| Compound | Space group | Functional | Remark | Result |
|---|---|---|---|---|
| orthorhombic W-Ir-Rh-Al compound W2IrRh3Al2 | Cmmm | DFT-r2SCAN | - | unit cell volume 446.3 Å³; number of formula units Z 4 |
| PtPdAgIn | Cmm2 | PET-MAD-S 1.6 (machine-learned potential) | - | cell volume V (Z = 2) 134.9 Å³ |
| CaSeO4 | Pbcn | DFT-r2SCAN | - | unit cell volume (Z = 4) 300.2 Å³; volume per atom 12.51 Å³ |
| monoclinic Mo-Al compound Mo5Al13 | C2/m | DFT-r2SCAN | - | cell volume V 536.8 Å³; number of formula units Z 2; volume per atom 14.91 Å³ |
| orthorhombic Pd2Ni4AgAuSn4 | Immm | DFT-PBEsol | - | unit cell volume 419.2 Å³; number of atoms in the cell 24; volume per atom 17.47 Å³ |
| orthorhombic indium gallium telluride (In4GaTe5) | Cmcm | r²SCAN+rVV10 | - | volume of the conventional unit cell 2790 Å³; number of atoms in the cell 80 |
| Zr4NbC5 | I4/mmm | DFT-r2SCAN | - | cell volume V 253.4 Å³; number of formula units Z 2 |
| rhombohedral In2TeS | R3m | r²SCAN+rVV10 | - | conventional cell volume (hexagonal axes) 1519 Å³; number of formula units Z 12; volume per atom 31.64 Å³ |
| TiNbCo6 | P-6m2 | SevenNet-l3i5 (machine-learned potential) | - | unit cell volume 95.14 Å³; number of atoms in the cell 8 |
| monoclinic Cu2SiTe3 | Cc | PET-OMat-S+D3(BJ) (machine-learned potential) | - | unit-cell volume 608.3 Å³; number of formula units Z 4 |
| cubic Nb-Mo-Ru compound Nb2MoRu | Fm-3m | rSCAN | - | unit-cell volume (Z = 4) 258.6 Å³ |
| Ni3Hg2S2 | R-3m | DFT-r2SCAN | - | cell volume (hexagonal axes, Z = 3) 348.4 Å³; volume per atom 16.59 Å³ |
| wurtzite AlAs | P6_3mc | DFT-PBE | - | cell volume 94.17 Å³; number of formula units Z 2 |
| CrAl2 | Pnma | DFT-r2SCAN | - | unit-cell volume 177.1 Å³; number of formula units Z 4 |
| orthorhombic Hf-Zr-Ga compound HfZr3Ga2 | Fmm2 | DFT-PBEsol | - | unit cell volume 469.3 Å³; number of atoms in the cell 24 |
| Sc3Te | Cmcm | SevenNet-l3i5 (machine-learned potential) | - | volume of the conventional unit cell 386.7 Å³; number of atoms in the cell 16; volume per atom 24.17 Å³ |
| BaSb2O6 | P4/mmm | TM | - | cell volume 127.3 Å³; number of formula units Z 1; volume per atom 14.14 Å³ |
| orthorhombic Ca-Au-Zn compound CaAu2Zn5 | Immm | DFT-PBEsol | - | unit cell volume (Z = 2) 283.5 Å³ |
| tetragonal In2PN | P-4m2 | RPBE | - | unit cell volume 85.71 Å³; number of atoms in the cell 4 |
| Sr6ZnGa | Cmmm | DFT-r2SCAN | - | conventional cell volume 669.5 Å³; number of atoms in the cell 16 |
| wurtzite GaP | - | MS2 | - | cell volume V (4 atoms) 82.88 Å³; volume per atom 20.72 Å³ |
| triclinic GdHg16Be3PSe19 | P1 | HSEsol | - | conventional cell volume (40 atoms) 1048 Å³ |
| cubic strontium lead oxide (SrPb2O3) | P2_13 | DFT-r2SCAN | - | unit cell volume (Z = 4) 522.5 Å³ |
| tetragonal W-Co-Ni compound WCo2Ni | P4/mmm | SevenNet-0 (machine-learned potential) | - | conventional cell volume (Z = 1) 47.11 Å³ |
| orthorhombic rubidium tin oxide (Rb2SnO2) | P2_12_12_1 | DFT-PBE | - | cell volume 517.5 Å³; number of atoms in the cell 20 |
| tetragonal Ba-Au-Zn compound BaAu5Zn | I-4m2 | HSE12s+SOC | - | volume of the unit cell 288.7 Å³; number of formula units Z 2 |
| hexagonal Y-Fe-Ni compound YFe3Ni2 | P6/mmm | PET-OMat-S (machine-learned potential) | - | cell volume (Z = 1) 85.36 Å³; volume per atom 14.23 Å³ |
| tetragonal Al2S2Te | I4_1md | DFT-r2SCAN | doubtful: two programs disagree under PBEsol | volume of the conventional unit cell 513.5 Å³; number of atoms in the cell 20; volume per atom 25.67 Å³ |
| NiAs-type AlP | P6_3/mmc | vdW-DF3-opt2 | - | volume of the conventional unit cell 65.02 Å³; number of formula units Z 2 |
| tetragonal BaCu4VO(PO4)4 | P42_12 | r²SCAN+U | - | cell volume 657.2 Å³; number of atoms in the cell 54; volume per atom 12.17 Å³ |
| tetragonal hafnium zirconium vanadium germanide (HfZrV2Ge2) | I4mm | DFT-r2SCAN | - | volume of the conventional unit cell 199.8 Å³; number of formula units Z 2; volume per atom 16.65 Å³ |
| trigonal Hg2AsBr | P3m1 | PET-OMat-S (machine-learned potential) | - | volume of the unit cell (4 atoms) 135.7 Å³; volume per atom 33.92 Å³ |